| compound | symmetry | theory | coefficient of the T-linear term in the electronic heat capacity [mJ/(mol K²)] |
|---|---|---|---|
| tetragonal Fe5Pb2Ge | I4/mmm, No. 139 | PBEsol+DMFT | 93.52 |
| Ni3Se4O2 | R3 | PBEsol+DMFT | 12.249 |